Simulation summary

Crystal & Symmetry & Theory & Result \\
\hline
α-nitrogen & Pa$\bar{3}$ & PET-MAD-S 1.6+D3(BJ) (machine-learned potential) & unit cell volume (8 atoms) 173.1 Å³ \\
YNiO3 & Pnma & r²SCAN & unit cell volume 210.0 Å³; number of formula units Z 4; volume per atom 10.50 Å³ \\
cubic zirconium dioxide & - & GGA-PBEsol & unit cell volume (12 atoms) 131.2 Å³; volume per atom 10.93 Å³ \\
ZnSnO2 & P4/nmm & rev-vdW-DF2 & unit cell volume 136.7 Å³; number of atoms in the cell 8 \\